Simulation summary

## tetragonal AlCr2Mn [#99]
r2SCAN meta-GGA results
free-carrier plasma energy without interband screening: 3.48 eV
minimum Drude plasma frequency over polarization directions: 2.23 eV
lowest bulk plasmon energy: 17.11 eV
solar energy absorption of an opaque layer: 50 %
fraction of daylight transmitted by a 10-nm-thick film: 23 %
width of the hyperbolic region: 0.00 eV

## MgSiAs2(110)/La2O2Te(102)
r2SCAN+rVV10 with HSE06 band edges results
barrier height for holes going from MgSiAs2 to La2O2Te: -0.01 eV
barrier height for electrons going from La2O2Te to MgSiAs2: -0.87 eV